V12Co3Ni in Pmmm was studied in DFT (r2SCAN), where its energy above hull equals 2 meV/atom, its cohesive energy equals 4.84 eV/atom, its states at Fermi level equals 0.72 per eV per atom, its unenhanced Sommerfeld coefficient equals 27.2 mJ/(mol K²) and its density equals 7.13 g/cm³.

Within DFT (r2SCAN), La3Pt2Au4 in C2/m is found to have an energy above hull of 15 meV/atom, a cohesive energy of 5.07 eV/atom, a states at Fermi level of 0.54 per eV per atom, an unenhanced Sommerfeld coefficient of 11.43 mJ/(mol K²), a density of 12.4 g/cm³ and a formation energy with spin-orbit coupling of -0.961 eV/atom.

Within DFT (r2SCAN), La2MnRh3Ge4 in P-4m2 is found to have an energy above hull of 4 meV/atom, a cohesive energy of 5.18 eV/atom, a states at Fermi level of 0.49 per eV per atom, an unenhanced Sommerfeld coefficient of 11.7 mJ/(mol K²) and a density of 8.23 g/cm³.

CaFe2SiP in I4mm was studied in DFT (r2SCAN), where its energy above hull equals 97 meV/atom, its cohesive energy equals 4.47 eV/atom, its states at Fermi level equals 0.22 per eV per atom, its unenhanced Sommerfeld coefficient equals 2.55 mJ/(mol K²) and its density equals 4.56 g/cm³.

Within DFT (r2SCAN), Mg4Ag5 in Immm is found to have an energy above hull of 56 meV/atom, a cohesive energy of 2.49 eV/atom, a states at Fermi level of 0.28 per eV per atom, an unenhanced Sommerfeld coefficient of 5.85 mJ/(mol K²) and a density of 6.48 g/cm³.

TiNbAs in Pnma was studied in DFT (r2SCAN), where its energy above hull equals 0.0 meV/atom, its cohesive energy equals 5.47 eV/atom, its states at Fermi level equals 0.49 per eV per atom, its unenhanced Sommerfeld coefficient equals 3.45 mJ/(mol K²) and its density equals 7.16 g/cm³.

Ti9Fe2Ru18B8 in P4/mbm was studied in DFT (r2SCAN), where its energy above hull equals 2 meV/atom, its cohesive energy equals 6.40 eV/atom, its states at Fermi level equals 0.28 per eV per atom, its unenhanced Sommerfeld coefficient equals 24.1 mJ/(mol K²) and its density equals 8.90 g/cm³.

Within DFT (r2SCAN), Ag8Zn2In in C2/m is found to have an energy above hull of 13 meV/atom, a cohesive energy of 2.60 eV/atom, a states at Fermi level of 0.25 per eV per atom, an unenhanced Sommerfeld coefficient of 6.6 mJ/(mol K²) and a density of 9.79 g/cm³.

TiNbGe in P-62m was studied in DFT (r2SCAN), where its energy above hull equals 0.0 meV/atom, its cohesive energy equals 5.62 eV/atom, its states at Fermi level equals 0.55 per eV per atom, its unenhanced Sommerfeld coefficient equals 3.90 mJ/(mol K²) and its density equals 7.18 g/cm³.

Rb2MnU2S6 in C2/m was studied in r2SCAN+rVV10, where its energy above hull equals 38 meV/atom, its cohesive energy equals 4.84 eV/atom, its states at Fermi level equals 0.20 per eV per atom, its unenhanced Sommerfeld coefficient equals 5.2 mJ/(mol K²), its density equals 4.76 g/cm³ and its formation energy with spin-orbit coupling equals -1.608 eV/atom.

La4PdC in C2/c was studied in DFT (r2SCAN), where its energy above hull equals 91 meV/atom, its cohesive energy equals 4.89 eV/atom, its states at Fermi level equals 0.87 per eV per atom, its unenhanced Sommerfeld coefficient equals 12.36 mJ/(mol K²) and its density equals 6.45 g/cm³.

Within DFT (r2SCAN), Cs2TlCu2F7 in I4/mmm is found to have an energy above hull of 39 meV/atom, a cohesive energy of 3.69 eV/atom, a states at Fermi level of 0.14 per eV per atom, an unenhanced Sommerfeld coefficient of 4.0 mJ/(mol K²), a density of 6.05 g/cm³ and a formation energy with spin-orbit coupling of -2.226 eV/atom.

La2Rh4SnGe3 in P-4m2 was studied in DFT (r2SCAN), where its energy above hull equals 30 meV/atom, its cohesive energy equals 5.35 eV/atom, its states at Fermi level equals 0.56 per eV per atom, its unenhanced Sommerfeld coefficient equals 13.2 mJ/(mol K²), its density equals 8.82 g/cm³ and its formation energy with spin-orbit coupling equals -0.900 eV/atom.

In the lab, ZrBeSi (P63/mmc) shows a density of 4.95 g/cm³ (filled NiAs type, X-ray diffraction). ZrBeSi in P63/mmc was studied in DFT (r2SCAN), where its energy above hull equals 0.0 meV/atom, its cohesive energy equals 5.50 eV/atom, its states at Fermi level equals 0.14 per eV per atom, its unenhanced Sommerfeld coefficient equals 0.96 mJ/(mol K²) and its density equals 4.89 g/cm³.

Zr3IrZn2 in P-3m1 was studied in DFT (r2SCAN), where its energy above hull equals 86 meV/atom, its cohesive energy equals 5.01 eV/atom, its states at Fermi level equals 0.64 per eV per atom, its unenhanced Sommerfeld coefficient equals 9.00 mJ/(mol K²), its density equals 9.10 g/cm³ and its formation energy with spin-orbit coupling equals -0.485 eV/atom.

Y2Sc4Ga3C3 in C2/c was studied in DFT (r2SCAN), where its energy above hull equals 75 meV/atom, its cohesive energy equals 5.28 eV/atom, its states at Fermi level equals 0.48 per eV per atom, its unenhanced Sommerfeld coefficient equals 13.4 mJ/(mol K²) and its density equals 4.65 g/cm³.

La3Mg2Co in Cmmm was studied in DFT (r2SCAN), where its energy above hull equals 95 meV/atom, its cohesive energy equals 3.34 eV/atom, its states at Fermi level equals 0.92 per eV per atom, its unenhanced Sommerfeld coefficient equals 12.96 mJ/(mol K²) and its density equals 5.00 g/cm³.

Within r2SCAN+rVV10, Rb2SrInSb2 in Ibam is found to have an energy above hull of 90 meV/atom, a cohesive energy of 2.63 eV/atom, a states at Fermi level of 0.28 per eV per atom, an unenhanced Sommerfeld coefficient of 3.96 mJ/(mol K²), a density of 4.26 g/cm³ and a formation energy with spin-orbit coupling of -0.663 eV/atom.

La8Rh5Pd in I-4 was studied in DFT (r2SCAN), where its energy above hull equals 0.0 meV/atom, its cohesive energy equals 5.23 eV/atom, its states at Fermi level equals 0.62 per eV per atom, its unenhanced Sommerfeld coefficient equals 20.3 mJ/(mol K²) and its density equals 7.82 g/cm³.

SmRh4B4 in P42/nmc was studied in DFT (r2SCAN), where its energy above hull equals 33 meV/atom, its states at Fermi level equals 0.50 per eV per atom, its unenhanced Sommerfeld coefficient equals 10.53 mJ/(mol K²) and its density equals 9.49 g/cm³.

VAlB4 in Immm was studied in DFT (r2SCAN), where its energy above hull equals 22 meV/atom, its cohesive energy equals 5.90 eV/atom, its states at Fermi level equals 0.21 per eV per atom, its unenhanced Sommerfeld coefficient equals 3.00 mJ/(mol K²) and its density equals 4.12 g/cm³.

Within DFT (r2SCAN), CoIr3 in P-6m2 is found to have an energy above hull of 48 meV/atom, a cohesive energy of 6.48 eV/atom, a states at Fermi level of 0.91 per eV per atom, an unenhanced Sommerfeld coefficient of 8.60 mJ/(mol K²), a density of 19.46 g/cm³ and a formation energy with spin-orbit coupling of 0.041 eV/atom.

Within DFT (r2SCAN), Ni4CoFeS8 in F-43m is found to have an energy above hull of 25 meV/atom, a cohesive energy of 4.19 eV/atom, a states at Fermi level of 0.58 per eV per atom, an unenhanced Sommerfeld coefficient of 19.0 mJ/(mol K²) and a density of 4.59 g/cm³.

Within DFT (r2SCAN), CoAu3Al6 in P3m1 is found to have an energy above hull of 72 meV/atom, a cohesive energy of 4.06 eV/atom, a states at Fermi level of 0.18 per eV per atom, an unenhanced Sommerfeld coefficient of 4.2 mJ/(mol K²), a density of 8.28 g/cm³ and a formation energy with spin-orbit coupling of -0.435 eV/atom.

Hf2CuAs in P21/m was studied in DFT (r2SCAN), where its energy above hull equals 9 meV/atom, its cohesive energy equals 5.57 eV/atom, its states at Fermi level equals 0.52 per eV per atom, its unenhanced Sommerfeld coefficient equals 4.88 mJ/(mol K²), its density equals 11.84 g/cm³ and its formation energy with spin-orbit coupling equals -0.700 eV/atom.

Within DFT (r2SCAN), Sr2Pd2Cu in Immm is found to have an energy above hull of 0.0 meV/atom, a cohesive energy of 3.62 eV/atom, a states at Fermi level of 0.31 per eV per atom, an unenhanced Sommerfeld coefficient of 3.65 mJ/(mol K²) and a density of 6.48 g/cm³.

Within DFT (r2SCAN), YBi2WO8 in Cmmm is found to have an energy above hull of 144 meV/atom, a cohesive energy of 5.35 eV/atom, a states at Fermi level of 0.29 per eV per atom, an unenhanced Sommerfeld coefficient of 8.2 mJ/(mol K²), a density of 7.79 g/cm³ and a formation energy with spin-orbit coupling of -1.978 eV/atom.

Within DFT (r2SCAN), Cu6TiTaS8 in P-4m2 is found to have an energy above hull of 12 meV/atom, a cohesive energy of 4.46 eV/atom, a states at Fermi level of 0.64 per eV per atom, an unenhanced Sommerfeld coefficient of 24.2 mJ/(mol K²), a density of 4.37 g/cm³ and a formation energy with spin-orbit coupling of -0.731 eV/atom.

Ti3Ta in Imm2 was studied in DFT (r2SCAN), where its energy above hull equals 77 meV/atom, its cohesive energy equals 5.43 eV/atom, its states at Fermi level equals 1.05 per eV per atom, its unenhanced Sommerfeld coefficient equals 9.88 mJ/(mol K²), its density equals 7.67 g/cm³ and its formation energy with spin-orbit coupling equals 0.072 eV/atom.

HfZrFeSi2 in C2/m was studied in DFT (r2SCAN), where its energy above hull equals 40 meV/atom, its cohesive energy equals 5.97 eV/atom, its states at Fermi level equals 0.46 per eV per atom, its unenhanced Sommerfeld coefficient equals 5.45 mJ/(mol K²), its density equals 7.93 g/cm³ and its formation energy with spin-orbit coupling equals -0.763 eV/atom.

ZnAl5 in Cmmm was studied in DFT (r2SCAN), where its energy above hull equals 27 meV/atom, its cohesive energy equals 3.21 eV/atom, its states at Fermi level equals 0.30 per eV per atom, its unenhanced Sommerfeld coefficient equals 4.26 mJ/(mol K²) and its density equals 3.52 g/cm³.

Within DFT (r2SCAN), SrAgAu10 in Pmmm is found to have an energy above hull of 41 meV/atom, a cohesive energy of 3.46 eV/atom, a states at Fermi level of 0.24 per eV per atom, an unenhanced Sommerfeld coefficient of 6.8 mJ/(mol K²), a density of 14.58 g/cm³ and a formation energy with spin-orbit coupling of -0.227 eV/atom.